Computed values

| formula | space group | case | theory | remark | result |
|---|---|---|---|---|---|
| amorphous H46Si30N14O10 at 1.978 g/cm³ | - | - | r²SCAN+rVV10 | a learned potential made the glass | electronic dielectric constant 3.45; static dielectric constant 5.43 |
| monoclinic CdMg5O6 | C2/m, monoclinic | - | r²SCAN+rVV10 | - | density 4.60 g/cm³; energy above competing phases 56 meV/atom; cohesive energy 4.98 eV/atom |
| tetragonal Sn2ZrSc3 | P-4m2, tetragonal | - | r²SCAN | - | density of states within about 0.2 eV of the Fermi level 0.758 states/eV per atom |
| hexagonal AlPtU | P-62m, hexagonal | neutral Pt vacancy defect (next to 6 Al and 3 U), 27-atom host supercell | PBEsol | - | density of states within about 0.4 eV of the Fermi level 1.904 states/eV per atom; spin polarisation near the Fermi level 58.83 %; net spin moment of the cell 18.23 μB; largest spin moment on one atom 1.861 μB |